Simulation summary

Formula & Space group & System & Theory & Remark & Result \\
\hline
a-HfO2-Ta2O5 (molar ratio 81.7:18.3) & - & - & r2SCAN+rVV10 & a learned potential made the glass; this method failed its lab check; its conductivities tend to be low & vibrational thermal conductivity at 100 K in the Allen–Feldman model 0.400 W/m-K; vibrational thermal conductivity at 150 K in the Allen–Feldman model 0.552 W/m-K; vibrational thermal conductivity at 200 K in the Allen–Feldman model 0.670 W/m-K; vibrational thermal conductivity at 250 K in the Allen–Feldman model 0.757 W/m-K; vibrational thermal conductivity at 400 K in the Allen–Feldman model 0.903 W/m-K; vibrational thermal conductivity at 500 K in the Allen–Feldman model 0.949 W/m-K \\
lead aluminum osmium oxide PbAlOsO6 & P312 & - & DFT-r2SCAN & - & convex hull distance ΔE_hull 33 meV/atom; E_coh per atom 5.22 eV atom⁻¹; density 7.52 g/cc; formation energy E_f calculated with spin–orbit coupling (SOC) -1.675 eV atom⁻¹ \\
CGe & P3m1 & at 4 GPa & PET-MAD-S 1.6+D3(BJ) (machine-learned potential) & - & V/N 11.6 Å3/atom \\
Zr2NiZn & P4/mmm & - & DFT-r2SCAN & - & reflectance at 450 nm 46 %; reflectance at 550 nm 50 %; reflectance at 633 nm 50 %; reflectance at 650 nm 50 % \\
a-Se52As29Sb10In9 & - & - & r2SCAN with HSE06's shift & a learned potential made the glass & refractive index at 1550 nm 3.140 \\
cesium rubidium silver fluoride CsRb2AgF4 & Cmcm & - & r2SCAN shifted to the HSE06 gap & - & photon energy at which the direct absorption coefficient reaches 1 μm⁻¹ 4.92 eV; theoretical absorption onset relative to the band gap 0.24 eV; photon energy at which the direct absorption coefficient reaches 10 μm⁻¹ 8.02 eV; direct optical absorption coefficient α at λ = 589 nm 0.00 per μm; theoretical maximum power conversion efficiency of a 0.5 μm thick solar cell from direct absorption 0.0 % \\
Hf2ZrTiSe8 & C2/m & sheet, 2 layers & PET-OMAD-S+D3(BJ) (machine-learned potential) & - & energy of cleavage 0.81 J/m2 \\
yttrium ruthenium rhodium boride YRuRh2B & P4/mmm & - & DFT-r2SCAN & - & lightness (L*) 76; color coordinate a* -1; colour coordinate b* -7; colour coordinate C* (CIELAB) 7 \\
Pd-Au-Al compound Pd2AuAl & P4/mmm & - & DFT-r2SCAN & - & density of states at the Fermi level with spin-orbit coupling 0.31 per eV per atom \\
F7O5V4 & P1 & - & r2SCAN+U & - & electron DOS effective mass 6.6 mₑ; effective conduction band density of states (300 K) 4.3e+20 per cm³; CB1–CB2 separation within the CBM spin channel 0.37 eV; hole effective mass 6.9 mₑ; density of states effective mass of holes 10 mₑ; Nv at 300 K 8.4e+20 per cm³ \\
rubidium sodium vanadium bromide Rb2NaVBr6 & Fm-3m & - & DFT-HSE06 & - & theoretical minimum vertical gap between the valence and conduction bands 2.61 eV \\
Be3Se4Sn3Te2 & P3m1 & - & DFT-r2SCAN & - & E_form -0.38 eV atom⁻¹ \\
La4SnPSe2 & P2/m & - & r2SCAN+rVV10 & metallic, and in good metals electrons carry most of the heat & K/G 1.74; speed of longitudinal sound waves 4.42 km s⁻¹; vt 2.52 km s⁻¹; Debye sound velocity vD 2.80 km s⁻¹; T_Debye 268 K; lower limit of lattice thermal conductivity 0.55 W/m-K \\
TiTaC2 & R-3m & neutral C vacancy & DFT-r2SCAN & - & M_tot(with vacancy) − M_tot(pristine) 0.00 Bohr magnetons \\
strontium hafnium arsenide SrHfAs2 & R3m & - & r2SCAN+rVV10 & - & density of states at the Fermi level with spin-orbit coupling 0.13 per eV per atom \\
1T-TaS2 & P-3m1 & - & HSE06+D3(BJ) & - & lowest optical-branch frequency at the BZ center (negative for an imaginary mode) 241.6 cm^-1 \\